Q: What does r2SCAN+rVV10 with HSE06 band edges give for the Ga_{Ge} defect in GeSiS3 in P21/c, No. 14 (at the defect's most favorable μ limit)?
A: The formation energy with Fermi level at valence band top (charge +1) is 0.17 eV, the formation energy with Fermi level at valence band top (charge 0) is 1.28 eV and the formation energy with Fermi level at valence band top (charge -1) is 2.67 eV.

Task: estimate the r2SCAN with HSE06 band edges result for the N_{O} defect in BiCuOSe in P4/nmm, No. 129 (at the defect's most favorable μ limit).
Answer: formation energy with Fermi level at valence band top (charge 0) 2.44 eV and formation energy with Fermi level at valence band top (charge -1) 2.44 eV

Q: What does r2SCAN with HSE06 band edges give for the Co_{Sc} defect in wolframite-type ScTaO4 in P2/c, No. 13 (at the defect's most favorable μ limit)?
A: The formation energy with Fermi level at valence band top (charge +3) is -2.11 eV, the formation energy with Fermi level at valence band top (charge +2) is -1.45 eV, the formation energy with Fermi level at valence band top (charge +1) is -0.49 eV, the formation energy with Fermi level at valence band top (charge 0) is 0.94 eV, the formation energy with Fermi level at valence band top (charge -1) is 3.24 eV and the formation energy with Fermi level at valence band top (charge -2) is 8.19 eV.

Task: estimate the r2SCAN with HSE06 band edges result for the Ga_{Si} defect in SrGa2Si2O8 in P21/c, No. 14 (4e site at (0.06, 0.08, 0.74), most favorable growth conditions for the defect) (remark: further charges may be stable).
Answer: formation energy with Fermi level at valence band top (charge 0) 1.97 eV and formation energy with Fermi level at valence band top (charge -1) 4.09 eV

Task: estimate the r2SCAN with HSE06 band edges result for the N_{O} defect in Y6MoO12 in R-3, No. 148 (18f position, fractional coordinates 0.04, 0.18, 0.89, synthesis conditions most favouring the defect).
Answer: formation energy with Fermi level at valence band top (charge +3) -1.79 eV, formation energy with Fermi level at valence band top (charge +2) -0.43 eV, formation energy with Fermi level at valence band top (charge 0) 3.46 eV and formation energy with Fermi level at valence band top (charge -1) 4.58 eV

Task: estimate the r2SCAN with HSE06 band edges result for the Li_{Zn} defect in α-Zn2V2O7 (at the defect's most favorable μ limit) (remark: further charges may be stable).
Answer: formation energy with Fermi level at valence band top (charge +1) 1.29 eV and formation energy with Fermi level at valence band top (charge -1) 2.71 eV

Q: What does r2SCAN with HSE06 band edges give for Se on P's site in marcasite-type RuP2 in Pnnm (in the growth that favours it most) (remark: further charges may be stable)?
A: The formation energy with Fermi level at valence band top (charge +1) is -0.18 eV.

Q: What does r2SCAN with HSE06 band edges give for the V_{Ga} defect in delafossite CuGaO2 in R-3m, No. 166 (at the defect's most favorable μ limit) (remark: further charges may be stable)?
A: The formation energy with Fermi level at valence band top (charge -1) is 5.21 eV, the formation energy with Fermi level at valence band top (charge -2) is 5.66 eV and the formation energy with Fermi level at valence band top (charge -3) is 6.46 eV.

Task: estimate the r2SCAN+rVV10 with HSE06 band edges result for the V_{Mg} defect in Rb2Mg5As4 in Cmcm, No. 63 (Wyckoff 4c, x = 0, y = 0.01, z = 0.25, in the chemical potential limit that most favors the defect).
Answer: formation energy with Fermi level at valence band top (charge 0) 1.89 eV, formation energy with Fermi level at valence band top (charge -1) 2.36 eV and formation energy with Fermi level at valence band top (charge -2) 3.51 eV

Q: What does r2SCAN+rVV10 with HSE06 band edges give for Nd on Cd's site in Cd2Ge2As3P in C2 (in the growth that favours it most)?
A: The formation energy with Fermi level at valence band top (charge +1) is 1.63 eV, the formation energy with Fermi level at valence band top (charge 0) is 2.44 eV and the formation energy with Fermi level at valence band top (charge -1) is 3.64 eV.

Q: What does r2SCAN with HSE06 band edges give for the Mg_{i} defect in ordered Mg0.5Zn0.5S in P-4m2, No. 115 (at the defect's most favorable μ limit)?
A: The formation energy with Fermi level at valence band top (charge +2) is -2.28 eV and the formation energy with Fermi level at valence band top (charge 0) is 3.90 eV.

Q: What does r2SCAN with HSE06 band edges give for the Cr_{i} defect in monoclinic HfO2 (at the defect's most favorable μ limit)?
A: The formation energy with Fermi level at valence band top (charge +6) is -6.80 eV, the formation energy with Fermi level at valence band top (charge +5) is -7.23 eV, the formation energy with Fermi level at valence band top (charge +4) is -7.08 eV, the formation energy with Fermi level at valence band top (charge +3) is -6.24 eV, the formation energy with Fermi level at valence band top (charge +2) is -4.09 eV and the formation energy with Fermi level at valence band top (charge +1) is -0.48 eV.

Task: estimate the r2SCAN with HSE06 band edges result for the Ga_{Si} defect in 4H-SiC in P63mc, No. 186 (2b site (1/3, 2/3, 0.25), under the growth conditions most favorable for the defect) (remark: further charges may be stable).
Answer: formation energy with Fermi level at valence band top (charge 0) 2.38 eV and formation energy with Fermi level at valence band top (charge -1) 2.75 eV

Q: What does r2SCAN with HSE06 band edges give for the N_{O} defect in Ba2SrSeO6 in Fm-3m, No. 225 (at the defect's most favorable μ limit)?
A: The formation energy with Fermi level at valence band top (charge +1) is 3.12 eV, the formation energy with Fermi level at valence band top (charge 0) is 4.46 eV and the formation energy with Fermi level at valence band top (charge -1) is 6.75 eV.

Q: What does r2SCAN with HSE06 band edges give for Mg on Al's site in Zn2AlO2N in Cmc21 (in equilibrium with the phases into which the crystal would decompose) (remark: further charges may be stable)?
A: The formation energy with Fermi level at valence band top (charge 0) is 2.47 eV and the formation energy with Fermi level at valence band top (charge -1) is 3.91 eV.

Task: estimate the r2SCAN with HSE06 band edges result for the Si_{Al} defect in andalusite (Al2SiO5) (4g site at (0.13, 0.36, 0), under growth conditions most favorable to the defect) (remark: further charges may be stable).
Answer: formation energy with Fermi level at valence band top (charge +1) -3.31 eV and formation energy with Fermi level at valence band top (charge -1) 9.33 eV